[LDA] cubic perovskite VBaO3 (remark: doubtful): net magnetic moment = 0.27 μB per formula unit
[r²SCAN] Heusler AlPd2Sc (space group Fm-3m): net magnetic moment = 0.00 μB per formula unit
[r²SCAN] Pt2Rh2Co (space group P4/mmm) (remark: the magnetic order is undecided): net magnetic moment = 0.00 μB per formula unit
[r2SCAN+rVV10] SnY2C (space group P63/mmc): net magnetic moment = 0.00 μB per formula unit